Calculated properties

Task: estimate the HSE06 result for wurtzite-derived Zn3WN4 (remark: with a line 97% as strong at 736 cm⁻¹).
Answer: strongest infrared line in HSE06 700 cm⁻¹

Q: What does HSE06+D3 give for Sn2GeS3 in Pnma?
A: The strongest infrared line in HSE06 is 171 cm⁻¹, the strength of the strongest infrared line in HSE06 is 1688 km/mol per formula unit, the strength per volume of all the infrared lines in HSE06 is 34.33 km/mol per Å³, the share of the strongest infrared line in the strength of all, in HSE06 is 36 % and the highest vibration at Γ, without the longitudinal shift, in HSE06 is 318 cm⁻¹.